First-principles data

Calculations on Pd<sub>4</sub>Pt<sub>4</sub>Al (I4/mmm) with DFT-r2SCAN yield a quadrupole coupling size (Al) of 0.915 MHz and a highest NQR line (Al) of 0.274 MHz. Calculations on HfPt<sub>9</sub>Zn<sub>2</sub> (P4/mmm) with DFT-r2SCAN yield a quadrupole coupling size (Zn) of 0.855 MHz and a highest NQR line (Zn) of 0.257 MHz. With DFT-r2SCAN, we obtain for SrNbO2N (P4mm) a quadrupole coupling size (Nb) of 36.6 MHz, a highest NQR line (Nb) of 6.10 MHz, a field gradient Vzz (O) of 2.26 ×10²¹ V/m², a field gradient's asymmetry (O) of 0.94, a quadrupole coupling size (O) of 1.40 MHz and a highest NQR line (O) of 0.374 MHz. Calculations on C7H6BNO3 (P21/c) with r2SCAN+rVV10 yield a quadrupole coupling size (N) of 5.57 MHz and a highest NQR line (N) of 5.32 MHz. Calculations on Y<sub>3</sub>Ag<sub>3</sub>TiSe<sub>8</sub> (R-3m) with r2SCAN+rVV10 yield a quadrupole coupling size (Ti) of 2.77 MHz and a highest NQR line (Ti) of 0.594 MHz. With r2SCAN+U, we obtain for MgMnGaO4 (P4122) a quadrupole coupling size (Mn) of 35.6 MHz, a highest NQR line (Mn) of 10.5 MHz, a field gradient Vzz (Ga) of -0.20 ×10²¹ V/m², a field gradient's asymmetry (Ga) of 0.41, a quadrupole coupling size (Ga) of 0.836 MHz and a highest NQR line (Ga) of 0.429 MHz. With DFT-r2SCAN, we obtain for NbPt<sub>14</sub>Zn (P4/mmm) a quadrupole coupling size (Zn) of 3.29 MHz and a highest NQR line (Zn) of 0.987 MHz. Calculations on MgHgZn<sub>2</sub>Se<sub>4</sub> (I-42m) with r2SCAN+rVV10 yield a quadrupole coupling size (Zn) of 3.14 MHz, a highest NQR line (Zn) of 0.942 MHz, a field gradient Vzz (Se) of -10.7 ×10²¹ V/m² and a field gradient's asymmetry (Se) of 0.42. Calculations on Sr<sub>3</sub>Ni<sub>4</sub>Sn<sub>4</sub> (I-43m) with DFT-r2SCAN yield a quadrupole coupling size (Ni) of 0.438 MHz, a highest NQR line (Ni) of 0.219 MHz, a field gradient Vzz (Sn) of -14.6 ×10²¹ V/m² and a field gradient's asymmetry (Sn) of 0.00. With DFT-r2SCAN, we obtain for ScCrCo<sub>2</sub>Sb<sub>2</sub> (Pmn2<sub>1</sub>) a quadrupole coupling size (Cr) of 2.57 MHz and a highest NQR line (Cr) of 1.35 MHz. Calculations on Ba2PtSbN (P4/mmm) with r2SCAN+rVV10 yield a quadrupole coupling size (Sb) of 473 MHz, a highest NQR line (Sb) of 142 MHz, a field gradient Vzz (N) of -2.56 ×10²¹ V/m², a field gradient's asymmetry (N) of 0.00, a quadrupole coupling size (N) of 1.27 MHz and a highest NQR line (N) of 0.951 MHz. With DFT-r2SCAN, we obtain for CaGa2P2 (P63/mmc) a quadrupole coupling size (Ga) of 25.9 MHz, a highest NQR line (Ga) of 12.9 MHz, a field gradient Vzz (P) of -3.28 ×10²¹ V/m² and a field gradient's asymmetry (P) of 0.00. With DFT-r2SCAN, we obtain for KNaNdNbO<sub>5</sub> (P4/nmm) a quadrupole coupling size (Na) of 1.78 MHz, a highest NQR line (Na) of 0.889 MHz, a field gradient Vzz (Nb) of 9.55 ×10²¹ V/m², a field gradient's asymmetry (Nb) of 0.00, a quadrupole coupling size (Nb) of 73.9 MHz and a highest NQR line (Nb) of 12.3 MHz. With DFT-r2SCAN, we obtain for KLiRu<sub>2</sub>O<sub>8</sub> (C2/m) a quadrupole coupling size (Li) of 0.047 MHz, a highest NQR line (Li) of 0.026 MHz, a field gradient Vzz (Ru) of -4.67 ×10²¹ V/m², a field gradient's asymmetry (Ru) of 0.02, a quadrupole coupling size (Ru) of 52.0 MHz and a highest NQR line (Ru) of 15.6 MHz. Calculations on GaZrSbO<sub>6</sub> (P4<sub>2</sub>nm) with DFT-r2SCAN yield a quadrupole coupling size (Zr) of 33.3 MHz, a highest NQR line (Zr) of 9.81 MHz, a field gradient Vzz (Sb) of -4.27 ×10²¹ V/m², a field gradient's asymmetry (Sb) of 0.12, a quadrupole coupling size (Sb) of 56.1 MHz and a highest NQR line (Sb) of 16.8 MHz. Calculations on CsNiNpSe<sub>3</sub> (P2<sub>1</sub>/m) with r2SCAN+rVV10 yield a quadrupole coupling size (Ni) of 15.7 MHz and a highest NQR line (Ni) of 9.00 MHz. With DFT-r2SCAN, we obtain for BaSr<sub>2</sub>Ga (Cmcm) a quadrupole coupling size (Sr) of 23.4 MHz, a highest NQR line (Sr) of 3.80 MHz, a field gradient Vzz (Ga) of -3.56 ×10²¹ V/m², a field gradient's asymmetry (Ga) of 0.98, a quadrupole coupling size (Ga) of 14.7 MHz and a highest NQR line (Ga) of 8.46 MHz. Calculations on Rb<sub>2</sub>Ni<sub>2</sub>PtSe<sub>4</sub> (Fmmm) with r2SCAN+rVV10 yield a quadrupole coupling size (Ni) of 50.8 MHz, a highest NQR line (Ni) of 25.9 MHz, a field gradient Vzz (Se) of 6.71 ×10²¹ V/m² and a field gradient's asymmetry (Se) of 0.46. With DFT-r2SCAN, we obtain for Hf<sub>2</sub>ZrV<sub>9</sub> (R-3m) a quadrupole coupling size (Zr) of 33.0 MHz and a highest NQR line (Zr) of 9.88 MHz. Calculations on MgAg<sub>12</sub>Al<sub>6</sub> (R-3) with DFT-r2SCAN yield a quadrupole coupling size (Al) of 1.28 MHz and a highest NQR line (Al) of 0.347 MHz. With r2SCAN+rVV10, we obtain for CsGdTeSe (P6<sub>3</sub>mc) a quadrupole coupling size (Gd) of 84.9 MHz, a highest NQR line (Gd) of 42.5 MHz, a field gradient Vzz (Te) of 1.32 ×10²¹ V/m², a field gradient's asymmetry (Te) of 0.02, a field gradient Vzz (Se) of -1.09 ×10²¹ V/m² and a field gradient's asymmetry (Se) of 0.04. Calculations on ZrCoGa (P-62m) with DFT-r2SCAN yield a quadrupole coupling size (Co) of 41.2 MHz and a highest NQR line (Co) of 7.91 MHz. Calculations on CsK<sub>4</sub>CuSb<sub>2</sub> (R-3m) with r2SCAN+rVV10 yield a quadrupole coupling size (Cu) of 42.6 MHz, a highest NQR line (Cu) of 21.3 MHz, a field gradient Vzz (Sb) of 1.15 ×10²¹ V/m², a field gradient's asymmetry (Sb) of 0.00, a quadrupole coupling size (Sb) of 15.1 MHz and a highest NQR line (Sb) of 4.52 MHz. With DFT-r2SCAN, we obtain for Mg<sub>2</sub>IrIn<sub>3</sub> (P6<sub>3</sub>/mmc) a quadrupole coupling size (In) of 248 MHz and a highest NQR line (In) of 38.8 MHz. With DFT-r2SCAN, we obtain for Ti<sub>3</sub>Ir<sub>2</sub>In<sub>3</sub> (P-62m) a quadrupole coupling size (In) of 152 MHz and a highest NQR line (In) of 24.9 MHz. With DFT-r2SCAN, we obtain for ZrTiAs (I4/mmm) a quadrupole coupling size (Ti) of 18.1 MHz, a highest NQR line (Ti) of 3.88 MHz, a field gradient Vzz (As) of 1.55 ×10²¹ V/m², a field gradient's asymmetry (As) of 0.00, a quadrupole coupling size (As) of 11.6 MHz and a highest NQR line (As) of 5.82 MHz. Calculations on CuNiF<sub>6</sub> (R-3) with r2SCAN+U yield a quadrupole coupling size (Ni) of 61.2 MHz, a highest NQR line (Ni) of 30.6 MHz, a field gradient Vzz (F) of 18.0 ×10²¹ V/m² and a field gradient's asymmetry (F) of 0.18. Calculations on Ba<sub>2</sub>BeSb<sub>2</sub> (Ibam) with r2SCAN+rVV10 yield a quadrupole coupling size (Be) of 0.058 MHz, a highest NQR line (Be) of 0.029 MHz, a field gradient Vzz (Sb) of -11.0 ×10²¹ V/m², a field gradient's asymmetry (Sb) of 0.18, a quadrupole coupling size (Sb) of 144 MHz and a highest NQR line (Sb) of 43.0 MHz. With DFT-r2SCAN, we obtain for ScCrRh<sub>4</sub>Ga<sub>2</sub> (P4/mmm) a quadrupole coupling size (Cr) of 3.78 MHz, a highest NQR line (Cr) of 1.93 MHz, a field gradient Vzz (Rh) of -0.61 ×10²¹ V/m² and a field gradient's asymmetry (Rh) of 0.59. With r2SCAN+rVV10, we obtain for AgFe<sub>2</sub>GaTe<sub>4</sub> (I-42m) a quadrupole coupling size (Ga) of 5.06 MHz, a highest NQR line (Ga) of 2.53 MHz, a field gradient Vzz (Te) of 20.3 ×10²¹ V/m² and a field gradient's asymmetry (Te) of 0.25. Calculations on La<sub>4</sub>NiGe (C2/c) with DFT-r2SCAN yield a quadrupole coupling size (Ge) of 29.8 MHz and a highest NQR line (Ge) of 4.95 MHz. Calculations on La2Ti3O9 (I23) with DFT-r2SCAN yield a quadrupole coupling size (Ti) of 14.6 MHz and a highest NQR line (Ti) of 2.88 MHz.